DFT results

We ran r²SCAN+rVV10 with HSE06 band edges on a copper(001)/barium oxide (001) (rock salt structure) stack and found that its E$_c$ − E$_F$ at the interface is 1.25 eV. We ran r²SCAN+rVV10 with HSE06 band edges on P6/mmm LaZn5(10-10) on P21/c La2Si2O7(001) (remark: this method failed a lab check: a barrier's change between two metals on one substrate) and found that its E$_c$ − E$_F$ at the interface is 1.81 eV and its E$_F$ − E$_v$ at the interface is 5.14 eV. We ran r²SCAN with HSE06 band edges on TaSi2 on AlAs(110) (remark: this method failed a lab check: a barrier's change between two contacts on one III–V crystal; this method failed a lab check: a barrier's change between two nitrides or other such compounds on Si or Ge) and found that its E$_c$ − E$_F$ at the interface is 0.90 eV and its E$_F$ − E$_v$ at the interface is 1.10 eV. We ran r²SCAN with hybrid band edges on amorphous B0.8Mg0.2O1.4 on 4H-SiC (remark: a learned potential made the glass; this method failed a lab check: barrier for electrons) and found that its ΔE$_c$ (barrier for electrons) is 2.285 eV. We ran r²SCAN with HSE06 band edges on CaSi on AlN(000-1) (remark: this method failed its lab check) and found that its E$_c$ − E$_F$ at the interface is 3.48 eV and its E$_F$ − E$_v$ at the interface is 2.13 eV. When ZrFe2 on 3C-SiC(001) is calculated with r²SCAN with HSE06 band edges (remark: this method failed its lab check), the E$_c$ − E$_F$ at the interface is 0.54 eV and the E$_F$ − E$_v$ at the interface is 1.68 eV. When calcium monosilicide/InGaAs$_2$(001) is calculated with r²SCAN with HSE06 band edges (remark: this method failed a lab check: a barrier's change between two contacts on one III–V crystal; this method failed a lab check: a barrier's change between two nitrides or other such compounds on Si or Ge), the E$_c$ − E$_F$ at the interface is -0.371 eV and the E$_F$ − E$_v$ at the interface is 0.890 eV. We ran r²SCAN with HSE06 band edges on WRh$_3$/AlGaAs$_2$(001) (remark: this method failed its lab check) and found that its E$_c$ − E$_F$ at the interface is 0.98 eV and its E$_F$ − E$_v$ at the interface is 0.76 eV. We ran r²SCAN with HSE06 band edges on CoGa$_3$/3C-SiC(110) (remark: this method failed its lab check) and found that its E$_c$ − E$_F$ at the interface is 0.78 eV and its E$_F$ − E$_v$ at the interface is 1.44 eV. We ran r²SCAN+rVV10 with HSE06 band edges on a dicobalt silicide (100) contact on cubic carbon(110), lattice match 2 (remark: this method failed a lab check: a barrier's change between two metals on one substrate) and found that its E$_c$ − E$_F$ at the interface is 4.17 eV and its E$_F$ − E$_v$ at the interface is 1.14 eV. We ran r²SCAN+rVV10 with HSE06 band edges on Cu(001) on K-ended KMgF3(001) (cubic perovskite structure) and found that its E$_c$ − E$_F$ at the interface is 5.53 eV. We ran r²SCAN with HSE06 band edges on diiridium phosphide/silicon(111) (remark: this method failed its lab check) and found that its E$_c$ − E$_F$ at the interface is 0.66 eV and its E$_F$ − E$_v$ at the interface is 0.46 eV. When a titanium aluminide (101)/calcium oxide (001) (rock salt structure) stack is calculated with r²SCAN+rVV10 with HSE06 band edges, the E$_c$ − E$_F$ at the interface is 1.46 eV. We ran r²SCAN+rVV10 with HSE06 band edges on Fm-3m Rh2P(110) on R-3m Ba3V2O8(01-12) (remark: this method failed a lab check: a barrier's change between two metals on one substrate) and found that its E$_c$ − E$_F$ at the interface is 1.86 eV and its E$_F$ − E$_v$ at the interface is 3.48 eV. When thallium/gallium nitride (0001) is calculated with r²SCAN with HSE06 band edges (remark: this method failed its lab check), the E$_c$ − E$_F$ at the interface is 0.57 eV and the E$_F$ − E$_v$ at the interface is 2.59 eV. We ran r²SCAN with HSE06 band edges on aluminum/indium phosphide (110) (remark: this method failed a lab check: a barrier's change between two contacts on one III–V crystal; this method failed a lab check: a barrier's change between two nitrides or other such compounds on Si or Ge) and found that its E$_c$ − E$_F$ at the interface is 0.257 eV and its E$_F$ − E$_v$ at the interface is 1.08 eV. Measurements on Al on InP find a Schottky barrier for electrons of 0.52 eV ((110) face, 300 K, n-type, chemically etched surface, C-V) and a Schottky barrier for holes of 0.62 eV (single crystal, (100) face, in situ cleaned, p-type, XPS). We ran r²SCAN with HSE06 band edges on gadolinium monosilicide/diamond(001) (remark: this method failed its lab check; 4f levels left out) and found that its E$_c$ − E$_F$ at the interface is 4.33 eV and its E$_F$ − E$_v$ at the interface is 0.96 eV. When dititanium nitride/aluminum nitride (0001) is calculated with r²SCAN with HSE06 band edges (remark: this method failed its lab check), the E$_c$ − E$_F$ at the interface is 2.46 eV and the E$_F$ − E$_v$ at the interface is 3.15 eV. When NiGa/diamond(110) is calculated with r²SCAN with HSE06 band edges (remark: this method failed its lab check), the E$_c$ − E$_F$ at the interface is 4.27 eV and the E$_F$ − E$_v$ at the interface is 1.03 eV. We ran r²SCAN+rVV10 with HSE06 band edges on a niobium(110) contact on gadolinium oxide (110) (remark: this method failed a lab check: a barrier's change between two metals on one substrate; 4f levels left out) and found that its E$_c$ − E$_F$ at the interface is 1.14 eV and its E$_F$ − E$_v$ at the interface is 4.25 eV. When Ti$_3$Pt$_5$/SiGe(001) is calculated with r²SCAN with HSE06 band edges (remark: this method failed its lab check), the E$_c$ − E$_F$ at the interface is 0.65 eV and the E$_F$ − E$_v$ at the interface is 0.39 eV. We ran r²SCAN with HSE06 band edges on TaV2 on diamond(111) (remark: this method failed its lab check) and found that its E$_c$ − E$_F$ at the interface is 3.57 eV and its E$_F$ − E$_v$ at the interface is 1.73 eV. When Sr on BP(001) is calculated with r²SCAN with HSE06 band edges (remark: this method failed a lab check: a barrier's change between two contacts on one III–V crystal; this method failed a lab check: a barrier's change between two nitrides or other such compounds on Si or Ge), the E$_c$ − E$_F$ at the interface is 0.814 eV and the E$_F$ − E$_v$ at the interface is 1.13 eV. We ran r²SCAN+rVV10 with HSE06 band edges on Pnma PtSi(100) on Pmn21 Cu3AsS4(010) (remark: this method failed a lab check: a barrier's change between two metals on one substrate) and found that its E$_c$ − E$_F$ at the interface is 0.509 eV and its E$_F$ − E$_v$ at the interface is 0.461 eV. We ran r²SCAN+rVV10 with HSE06 band edges on a V$_6$Si$_5$(010) contact on hexagonal cadmium selenide (11$\bar{2}$0) (remark: this method failed a lab check: a barrier's change between two metals on one substrate) and found that its E$_c$ − E$_F$ at the interface is 0.13 eV and its E$_F$ − E$_v$ at the interface is 1.33 eV. We ran r²SCAN with HSE06 band edges on Tb on AlGaN2(10-10) (remark: this method failed its lab check; 4f levels left out) and found that its E$_c$ − E$_F$ at the interface is 1.11 eV and its E$_F$ − E$_v$ at the interface is 3.08 eV. We ran r²SCAN+rVV10 with HSE06 band edges on a silver(100) contact on cubic copper(I) iodide (110) (remark: this method failed a lab check: a barrier's change between two metals on one substrate) and found that its E$_c$ − E$_F$ at the interface is 1.59 eV and its E$_F$ − E$_v$ at the interface is 0.967 eV. We ran r²SCAN+rVV10 with HSE06 band edges on Ag(001) on Zr-ended CaZrO3(010) (orthorhombic perovskite structure) and found that its E$_c$ − E$_F$ at the interface is 2.18 eV. We ran r²SCAN+rVV10 with HSE06 band edges on a silver(111) contact on GST(0001), lattice match 2 (remark: this method failed a lab check: a barrier's change between two metals on one substrate) and found that its E$_c$ − E$_F$ at the interface is -0.113 eV and its E$_F$ − E$_v$ at the interface is 0.446 eV. We ran r²SCAN+rVV10 with HSE06 band edges on a tantalum dioxide (101) contact on zinc hexafluorostannate (01$\bar{1}$2), lattice match 2 (remark: this method failed a lab check: a barrier's change between two metals on one substrate) and found that its E$_c$ − E$_F$ at the interface is 1.15 eV and its E$_F$ − E$_v$ at the interface is 5.18 eV.